DFT results

r²SCAN+rVV10 gives SbTe (Imm2) a plasmonic quality −ε1/ε2 at 633 nm of 0.23, a sunlight absorbed by an opaque piece of 43 %, a daylight through a 10 nm film of 21 %, a width of hyperbolic range of 0.00 eV and a mean interband ε2 from 800 to 2500 nm of 38.
r2SCAN predicts that LaMgIn (P-62m) has a plasmonic quality −ε1/ε2 at 633 nm of 0.23, a sunlight absorbed by an opaque piece of 40 %, a daylight through a 10 nm film of 21 %, a width of hyperbolic range of 0.00 eV and a mean interband ε2 from 800 to 2500 nm of 36.